Calculated properties

According to DFT (r2SCAN), AgYSSe [No. 35] has a unit-cell volume (Z = 4) of 371.1 Å³.
According to AM05, chrysoberyl (Al2BeO4) has a unit-cell volume of 229.9 Å³ and a number of formula units Z of 4.
According to PET-OMAD-S (machine-learned potential), ZrTe [No. 187] has a unit-cell volume (2 atoms) of 46.81 Å³.
According to r²SCAN+U, USrNa2Br8 [No. 10] has a unit-cell volume (Z = 1) of 421.2 Å³.